crystal & space group & system & theory & remark & result \\
\hline
kesterite Cu2MgSnSe4 & - & - & Boltzmann equation in r2SCAN & - & proportion of κ_L due to wave-like phonon tunnelling at 300 K (Boltzmann equation, r2SCAN) 2.06 %; ratio of maximum to minimum directional lattice thermal conductivity at 300 K from the Boltzmann transport equation with the r2SCAN functional 1.05; worst-direction phonon thermal conductivity k_ph at 300 K (Boltzmann transport, r2SCAN) 4.43 W m⁻¹ K⁻¹; mean relative phonon linewidth at 300 K (BTE, r2SCAN) 2.34 %; orientationally averaged κ_lat at 300 K from r2SCAN 4.5 W m⁻¹ K⁻¹ \\
Ba5Ru2O9(O2) & C2/c & (110) surface & r2SCAN meta-GGA & - & surface energy γ 0.8 J/m^2 \\
enargite Cu3AsS4 & - & point defect Cu_{i} & r2SCAN with HSE06 band edges & - & (+/0) donor level above the valence band 0.67 eV; (+/0) donor level below the conduction band 0.27 eV; (0/−) acceptor level above the valence band 0.76 eV; (0/−) acceptor level below the conduction band 0.18 eV \\
monoclinic Y2Zr3Ga4 & P2_1/c & - & r2SCAN meta-GGA & - & calculated energy band gap 0.0 eV \\
cubic MnFe7 & Im-3m & - & r2SCAN meta-GGA & - & elastic shear modulus 82 GPa \\
orthorhombic Cs2AuAs & Cmcm & (001)-plane biaxial strain: +0.75% & DFT (PBEsol) & - & lowest zone-center optical phonon frequency (negative if imaginary) 33.30 cm-1 \\
Mg2MnO4 & P4122 & - & r2SCAN+U & - & hole effective mass in the ab plane 6.6 m0; hole mass parallel to the c-axis 4.5 m0 \\
cubic Dy5Mg24 & I-43m & - & r2SCAN meta-GGA & - & bare intraband plasma frequency ħω_p 2.71 eV; lowest plasmon energy ħω_pl 11.28 eV; Q_LSP (−ε′/ε″) at 633 nm 1.0; total solar absorptance of an opaque surface 27 %; visible transmittance T_vis at a film thickness of 10 nm 26 %; mean interband ε″ (800–2500 nm) 56 \\
rhombohedral Sc18GeTe28 & R3 & - & r2SCAN+rVV10 & - & calculated energy band gap 0.5 eV \\
tetragonal Hf2CuRh & P4/mmm & - & PET-OMat-S (machine-learned potential) & - & lowest zone-center optical phonon frequency (negative if imaginary) 76.44 cm-1 \\
cubic PbTiO3 & Pm-3m & - & vdW-DF3-opt1 & - & lowest zone-center optical phonon frequency (negative if imaginary) -139.3 cm-1 \\
tetragonal Cu4PtAg4 & I4/mmm & - & r2SCAN meta-GGA & - & density of states within about 0.4 eV of the Fermi energy 0.266 states/eV per atom \\
orthorhombic PbO & Cmcm & - & the study of doping limits (r2SCAN+rVV10, against HSE06's band edges) & - & lowest Fermi level attainable by p-type doping, referenced to the VBM 0.10 eV; n-type Fermi-level pinning position below the conduction band edge 0.29 eV \\
monoclinic RbK3Na2Cl6 & C2/m & - & r2SCAN+rVV10 & - & rubidium electric field gradient (V_zz) -3.18 ×10²¹ V/m²; Rb quadrupolar asymmetry parameter η_Q 0.38; Rb quadrupolar coupling magnitude 10.3 MHz; highest nuclear quadrupole resonance frequency of rubidium 5.25 MHz; sodium electric field gradient (V_zz) 0.194 ×10²¹ V/m²; Na quadrupolar asymmetry parameter η_Q 0.48 \\
LuSbTe3 & R-3m & temperature: 600, bands: hse06, carriers: holes, doping: 19 & strained cells' stresses (r2SCAN+rVV10) & - & P-wave modulus (AMSET input) 52 GPa \\
La2Cu3GaAl4 & P-4m2 & - & r2SCAN meta-GGA & - & lanthanum electric field gradient (V_zz) 6.76 ×10²¹ V/m²; La quadrupolar asymmetry parameter η_Q 0.66; La quadrupolar coupling magnitude 33.7 MHz; highest nuclear quadrupole resonance frequency of lanthanum 6.88 MHz; gallium electric field gradient (V_zz) -6.28 ×10²¹ V/m²; Ga quadrupolar asymmetry parameter η_Q 0.00 \\
trigonal GaAl2P3 & P3m1 & uniaxial [0001] strain of -2.4% & HSE06 hybrid DFT & - & calculated energy band gap 2.1 eV \\
orthorhombic MgHgTe2 & Pmn2_1 & - & r2SCAN + SOC & The undoped crystal's own electrons and holes change the coefficient by 10 μV/K or more up to 10¹⁸ per cm³ at 900 K, and the second set's often at heavier doping and lower temperature too. Those values hang on the gap, and on giving electrons and holes the same relaxation time. r2SCAN usually makes a gap too narrow. HSE06 gives these bands a gap of 1.14 eV & relaxation-time-normalized electrical conductivity of the undoped crystal parallel to the a axis at 600 K 0.0013 ×10¹⁸ per Ω m s; relaxation-time-normalized electrical conductivity of the undoped crystal parallel to the a axis at 900 K 0.036 ×10¹⁸ per Ω m s; conductivity-to-relaxation-time ratio (undoped, b direction, 600 K) 0.00081 ×10¹⁸ per Ω m s; conductivity-to-relaxation-time ratio (undoped, b direction, 900 K) 0.022 ×10¹⁸ per Ω m s; intrinsic c-axis conductivity per unit relaxation time (σ_c/τ) at T = 600 K 0.00083 ×10¹⁸ per Ω m s; intrinsic c-axis conductivity per unit relaxation time (σ_c/τ) at T = 900 K 0.023 ×10¹⁸ per Ω m s \\
Rb3Cu2HgCl9 & P-3m1 & - & r2SCAN+rVV10 & - & N(E_F) with SOC 0.15 per eV per atom \\
monoclinic Ag2Al2Te3Se & C2 & point defect Sr_{Ag} & r2SCAN+rVV10 with HSE06 band edges & - & (+/−) transition level above the valence band 1.90 eV; (+/−) transition level below the conduction band 0.17 eV \\
trigonal Ca2IBr3 & P-3m1 & - & r2SCAN+rVV10 & - & conduction-band effective mass parallel to the ab plane 0.77 m0; electron mass parallel to the c-axis 2.3 m0 \\
triclinic CsSb2Cl7 & P-1 & - & r2SCAN+rVV10 & - & enthalpy of formation -1.4 eV per atom \\
tetragonal K2Mg5Sn3 & I4/mmm & holes & r2SCAN + SOC & The undoped crystal's own electrons and holes change the coefficient by 10 μV/K or more up to 10²¹ per cm³ at 300 K, up to 10²¹ at 600 K and up to 10²¹ at 900 K, and the second set's often at heavier doping and lower temperature too. Those values, of which some even have their sign reversed, hang on the overlap, and on giving electrons and holes the same relaxation time. r2SCAN can close a real gap. HSE06 gives these bands no gap & thermoelectric power at 600 K and a carrier density of 1e+18 cm⁻³ -29 uV/K; thermoelectric power at 600 K and a carrier density of 1e+19 cm⁻³ -28 uV/K; thermoelectric power at 600 K and a carrier density of 1e+20 cm⁻³ -20 uV/K; thermoelectric power at 600 K and a carrier density of 1e+21 cm⁻³ 34 uV/K \\
monoclinic SrCa3Sn4O12 & Pm & - & r2SCAN meta-GGA & - & energy offset between the first and second valence bands 0.04 eV \\
Pm-3m LuMg(100) on Im-3m Ra(100) & - & - & r2SCAN+rVV10 & - & work of separation per unit area 0.876 J/m^2; shortest film–substrate distance 3.78 angstrom; contact potential difference 0.838 eV \\
cubic Ni4Co4RhS8 & F-43m & - & r2SCAN meta-GGA & - & calculated energy band gap 0.0 eV \\
Cmcm LaRh(010) on I-42d CuPN2(101) & - & - & r2SCAN+rVV10 & - & shortest film–substrate distance 2.26 angstrom; interfacial dipole shift -2.05 eV \\
AgMoO2(PO4) & P21/c & Sr on Ag's site, site 4e at 0.08 0.21 0.13 & HSE06 hybrid DFT & further charges may be stable & (+/0) donor level above the valence band 2.63 eV; (+/0) donor level below the conduction band 0.73 eV \\
YMgGaS4 & Imma & - & r2SCAN meta-GGA & - & energy offset between the first and second valence bands 0.00 eV \\
triclinic CsTiMoO4(AsO4) & P-1 & - & r2SCAN meta-GGA & - & net magnetic moment μ 0.0 μB per atom \\
orthorhombic LiPbMnO4 & Imma & - & r2SCAN+U shifted to the HSE06 gap & - & n(0) 2.09; high-frequency dielectric constant ε_∞ 4.38; refractive index at 589 nm 2.19; long-wavelength birefringence 0.193; Δn(589 nm) 0.204; threshold energy for direct absorption of 1 per micrometer 2.80 eV \\
monoclinic Ag3SbS3 & P2_1/c & electrons & HSE06 + SOC & - & thermoelectric power at 300 K and a carrier density of 1e+18 cm⁻³ -558 uV/K; thermoelectric power at 300 K and a carrier density of 1e+19 cm⁻³ -363 uV/K; thermoelectric power at 300 K and a carrier density of 1e+20 cm⁻³ -189 uV/K; thermoelectric power at 300 K and a carrier density of 1e+21 cm⁻³ -68 uV/K \\